| Formula | Symmetry | Case | Method | Remark | Result |
|---|---|---|---|---|---|
| CsBeBr3 | Cmc2_1, #36 | (010) face, thickness t = 14.2 Å | PBEsol | doubtful: the cells may differ in a second way, such as a distortion that only some of them made, so their differences needn't come from the stated change | surface electron affinity 1.8 eV |
| Hf2ON2 | C2, #5 | - | r2SCAN | - | hole effective mass mh* at 11° from the (001) normal 1.8 m_0; hole eff. mass (b direction) 3.4 m_0; hole effective mass at 11° from the a axis 3.6 m_0 |
| RbAgI2 | Cmcm, #63 | - | r2SCAN+rVV10 shifted to the HSE06 gap | - | long-wavelength refractive index 1.95; ε_inf 3.82; n at 589 nm 2.03; birefringence Δn at long wavelengths 0.035; birefringence Δn at 589 nm 0.030; V-number 15 |
| Rb2SnBr4 | Cmmm, #65 | - | r2SCAN+rVV10 | - | formation energy -1.5 eV atom⁻¹ |
| BiGeTe3 | P-31m, #162 | gap: own, wavelength: 589, thickness: 500 | r2SCAN+rVV10 with independent particles and r2SCAN+rVV10's gap | - | polarization anisotropy of the absorption onset 0.33 eV; optical absorption coefficient α at 589 nm 49.73 per μm; theoretical maximum solar cell efficiency for a film 500 nm thick 11.1 %; electronic contribution to the relative permittivity at the independent-particle level 16.67 |
| NbTe3 | Cmcm, #63 | - | r2SCAN+rVV10 | - | G-modulus 27 GPa; modulus of elasticity in tension 67 GPa |
| YbRh2Ge2 | I4/mmm | (101) surface, ending in half a plane of Yb over Rh | r2SCAN | - | isotropic surface stress f (tensile positive) 0.3 N/m |
| beta-gallium(III) oxide | - | complex of F incorporated on the O sublattice and Be incorporated on the Ga sublattice (FO–BeGa) | PBE0 | - | transition level ε(0/+) measured from the VBM 0.85 eV |
| Ra3In2O5Br2 | I4/mmm, #139 | - | r2SCAN | - | electron effective mass m* 0.27 m_0 |
| Rb2Pd3S4 | Fmmm | holes | r2SCAN with spin–orbit coupling | The undoped crystal's own electrons and holes change the coefficient by 10 μV/K or more up to 10¹⁸ per cm³ at 900 K, and the second set's often at heavier doping and lower temperature too. Those values hang on the gap, and on giving electrons and holes the same relaxation time. r2SCAN usually makes a gap too narrow. HSE06 gives these bands a gap of 2.20 eV | Seebeck coefficient α for a doping density of 1e+18/cm³ at 300 K 641 μV/K; Seebeck coefficient α for a doping density of 1e+19/cm³ at 300 K 445 μV/K; Seebeck coefficient α for a doping density of 1e+20/cm³ at 300 K 260 μV/K; Seebeck coefficient α for a doping density of 1e+21/cm³ at 300 K 117 μV/K |
| La2Nb12W3O37 | C2/m, #12 | - | r2SCAN | the magnetic order is undecided | maximum atomic magnetic moment μ_max 0.35 Bohr magnetons; saturation magnetisation μ_0M_s 0.04 T; modulus of the electron spin polarization P(EF) 7 % |
| B4 zinc oxide | - | F incorporated on the O sublattice (FO) | HSE06 | - | μ_spin(q = +1) 0 Bohr magnetons |